Computed values

r²SCAN+U predicts that Sr3NiRhO6 (R-3c, rhombohedral) has a net magnetization of 0.1 μ_B/atom.
r²SCAN+rVV10 gives CsRbOs2O8 (C2/m, monoclinic) a net magnetization of 0.2 μ_B/atom.